Simulation summary

We ran r2SCAN on B$_{64}$Hf$_{15}$Mg$_{15}$NaV [No. 191] and found that its unit cell volume is 940.8 Å³, its number of formula units Z is 1 and its volume per atom is 9.800 Å³. We ran r2SCAN on Y3ReB7 [Cmcm] and found that its unit cell volume is 523.6 Å³, its number of atoms in the cell is 44 and its volume per atom is 11.90 Å³. We ran PBEsol on Ir$_4$NiRh$_5$ [No. 123] and found that its unit cell volume (10 atoms) is 134.4 Å³. When BaSn [No. 63] is calculated with PBE, the unit cell volume (8 atoms) is 324.4 Å³. When BiInMnZr$_6$ [No. 174] is calculated with PBEsol, the unit cell volume (Z = 1) is 190.6 Å³ and the volume per atom is 21.18 Å³. We ran PET-OMat-S+D3(BJ) (machine-learned potential) on AgAl$_2$CuSe$_2$Te$_2$ [No. 5] and found that its unit cell volume (16 atoms) is 407.6 Å³. When NOTa [No. 12] is calculated with r²SCAN+D3(BJ)-ATM, the unit cell volume (Z = 8) is 321.4 Å³. When LiRhO2 [P-3m1] is calculated with r²SCAN+rVV10, the unit cell volume (4 atoms) is 38.20 Å³. We ran r2SCAN on CaInMg [No. 62] and found that its unit cell volume is 329.6 Å³ and its number of atoms in the cell is 12. When rock-salt YSb [Fm-3m] is calculated with r2SCAN, the unit cell volume is 239.4 Å³, the number of atoms in the cell is 8 and the volume per atom is 29.92 Å³. We ran r²SCAN+D3(BJ) on chromium dioxide [No. 160] and found that its unit cell volume (hexagonal axes, Z = 3) is 85.45 Å³. We ran r²SCANh on AgAlLiScSe$_4$ [No. 82] and found that its unit cell volume (16 atoms) is 404.7 Å³ and its volume per atom is 25.29 Å³.